TiIn intermetallic (space group #51) by r2SCAN+SOC → volume of the unit cell (4 atoms) 76.43 Å³
titanium silicide Ti2Si5 (space group #115) by r2SCAN → unit cell volume 1154 Å³, number of formula units Z 11
Cd3Cu3S2Se4 (space group #164) by r2SCAN → unit cell volume (12 atoms) 226.4 Å³
Co7Ga intermetallic (space group #225) by r2SCAN → cell volume 357.8 Å³, number of atoms in the cell 32
Hf9Ru4Ni intermetallic (space group #194) by PBE → unit cell volume (Z = 2) 528.1 Å³
titanium ruthenium aluminum silicide Ti3Ru6AlSi2 (space group #70) by r2SCAN → unit cell volume (Z = 16) 2582 Å³
ordered Zr0.5Ti0.5Se2 (space group #10) by PBE+D3(BJ) → unit cell volume (6 atoms) 134.1 Å³
BePb2Sn3Te6 (space group C2/m) by PET-OMat-S (machine-learned potential) → unit cell volume (24 atoms) 780.9 Å³
cesium lutetium bismuth sulfide Cs2Lu2Bi2S (space group #139) by PBEsol → cell volume V 509.5 Å³, number of atoms in the cell 14
VGa intermetallic (space group #65) by PET-OMAD-S (machine-learned potential) → volume of the conventional unit cell (4 atoms) 54.08 Å³
KLiAgSbSe4 (space group I-4) by r2SCAN+rVV10 → volume of the conventional unit cell 437.1 Å³, number of atoms in the cell 16
CdPbGeO4 (space group #26) by HSEsol+SOC → cell volume V 188.5 Å³, number of formula units Z 2, volume per atom 13.46 Å³